Calculated properties

DFT-PBEsol predicts that TaTi [R-3m] has a unit-cell volume (hexagonal axes) of 104.6 Å³ and a number of atoms in the cell of 6.